With DFT-PBEsol, we obtain for Dy2Ni2Pb in P4/mbm a shear modulus of elasticity of 38 GPa and a tensile modulus of 99 GPa.

With r2SCAN+U, we obtain for Ag2MgMnO4 in P2/m (calculated at 600 K) a frequency at which the normalised accumulated lattice thermal conductivity for 100 nm crystallites reaches 50% of 146 cm^-1 and a frequency at which the normalised accumulated lattice thermal conductivity for 100 nm crystallites reaches 90% of 355 cm^-1.

Calculations on LaCr(PO4)2 in P-3 with r2SCAN+U yield a Curie–Weiss θ of 0.53 K.

With DFT (r2SCAN), we obtain for the (10-11) YbNi3 surface in R-3m (half a layer of Yb termination above Ni) a mean of the two principal surface stresses (tension positive) of 2.2 N/m.

With vdW-DF, we obtain for Ca2IrRhN2 in Pmmm (same cell size and shape as Sr2IrRhN2) a lowest q = 0 optical phonon frequency ν_opt (minus sign if imaginary) of 50.58 cm^-1.

Calculations on dilute-limit Al incorporation in Pd7Se2 in P21/c with DFT (r2SCAN) (remark: it replaces Se; with a chemical potential of -0.8 eV for the replaced atom) yield a dissolution energy from the elemental solute of -2.30 eV.

Calculations on the (102) Bi4WO8Te surface in P-42m with DFT (r2SCAN) (remark: may be polar) yield a surface energy σ of 0.39 J/m2.

With vdW-DF-C09, we obtain for the (10-10) Hf2ZrMo3N6 surface in P-62m (film 13.2 angstroms in thickness) (remark: doubtful: it includes the strain energy of another functional's geometry) a surface energy σ of 2.74 J/m2.

With DFT (r2SCAN), we obtain for the (01-12) beta-TeO3 surface a surface energy σ of 1.45 J/m2.

Calculations on AgAlS2 in P3m1 with RPA@r2SCAN yield an E_form of -0.97 eV atom⁻¹.

Calculations on Sc2Zr3Ru2 in C2/m with DFT (r2SCAN) yield a number of electrons in occupied 3d states per Sc atom of 1.7, an occupied Sc 3d band center relative to the Fermi level of -1.50 eV, a number of electrons in occupied 4d states per Zr atom of 3.0, an occupied Zr 4d band center relative to the Fermi level of -2.05 eV, a number of electrons in occupied 4d states per Ru atom of 7.4 and an occupied Ru 4d band center relative to the Fermi level of -2.66 eV.

Calculations on W2MoCo3 in Pmm2 ((010) plane strained biaxially by +1.2%) with hybrid DFT (HSE06) yield a calculated electronic band gap of 0.00 eV.

With r2SCAN with HSE06 band edges, we obtain for Cu on Al's site in AgCuAl2S4 in I-42m a ZPL energy for hole capture by the -2 charge state of 1.59 eV, a relaxation energy for hole capture in charge state -2 of 0.10 eV, an emission peak energy for radiative hole capture in charge state -2 of 1.49 eV and a photoluminescence linewidth at 300 K for recombination of a valence-band hole with the defect in charge state -2 of 0.17 eV.

With hybrid DFT (HSE06), we obtain for an In atom occupying a Ga lattice site adjacent to a Li atom occupying a Ga lattice site in β-Ga2O3 in C2/m (remark: the host may rearrange around In_Ga–Li_Ga(+1); another spin is within 0.1 eV) a spin magnetic moment in the +1 charge state of 1 μB.

With r2SCAN with HSE06 band edges, we obtain for a Cu-on-Ba antisite in BaCuSeF in P4/nmm a ZPL energy for hole capture by the -2 charge state of 1.53 eV, a relaxation energy for hole capture in charge state -2 of 0.20 eV, an emission peak energy for radiative hole capture in charge state -2 of 1.32 eV and a photoluminescence linewidth at 300 K for recombination of a valence-band hole with the defect in charge state -2 of 0.24 eV.

With r2SCAN+rVV10, we obtain for C12H11ClN2O in P21 an abs(CQ) for Cl of 68.6 MHz and a Cl NQR frequency ν_NQR (highest line) of 34.4 MHz.